First-principles data

Formula	Case	Theory	Energy of substitution [eV]
L12 SnPt3	point defect Cd_Pt, 1 in 24	HSE	0.5